{"formula": "monoclinic NiRu3Sb8", "sg": "P2/m, No. 10", "xc": "r²SCAN", "calculated band gap with spin-orbit coupling [eV]": 0.00}
{"formula": "triclinic Sn7Ge15IrO44(PO4)", "sg": "P1, No. 1", "xc": "r2SCANh", "calculated band gap with spin-orbit coupling [eV]": 1.69, "energy above competing phases [meV/atom]": 90}
{"formula": "tetragonal ScW2Tc3", "sg": "P4/mmm, No. 123", "xc": "r²SCAN", "calculated band gap with spin-orbit coupling [eV]": 0.00}
{"formula": "tetragonal KBaAg2Te4", "sg": "I4mm, No. 107", "xc": "r2SCAN+rVV10", "calculated band gap with spin-orbit coupling [eV]": 0.00}
{"formula": "BaAu2As2", "sg": "P21/m", "xc": "HSE", "calculated band gap with spin-orbit coupling [eV]": 0.00}
{"formula": "AgGa0.875Al0.125Se2", "sg": "I-42d, No. 122", "case": "random solid solution", "xc": "HSE", "calculated band gap with spin-orbit coupling [eV]": 1.47, "calculated gap bowing [eV]": 0.17}
{"formula": "tetragonal MnAuZn2", "sg": "I-4m2, No. 119", "xc": "r²SCAN", "calculated band gap with spin-orbit coupling [eV]": 0.00}
{"formula": "monoclinic Hf3Zr2Ge4", "sg": "P2_1/c, No. 14", "xc": "r²SCAN", "calculated band gap with spin-orbit coupling [eV]": 0.00}
{"formula": "CuSc0.9In0.1O2", "sg": "R-3m, No. 166", "case": "random solid solution", "xc": "HSE", "calculated band gap with spin-orbit coupling [eV]": 3.61, "calculated least direct gap [eV]": 3.72, "calculated gap bowing [eV]": 2.55}
{"formula": "CaLaBiFeO6", "sg": "Pc", "xc": "r2SCAN+U", "calculated band gap with spin-orbit coupling [eV]": 0.00}
{"formula": "CdSiAsP", "sg": "I-42d, No. 122", "case": "random solid solution", "xc": "HSE", "calculated band gap with spin-orbit coupling [eV]": 1.81}
{"formula": "MgIr6P4", "sg": "P-6m2", "xc": "r²SCAN", "calculated band gap with spin-orbit coupling [eV]": 0.00}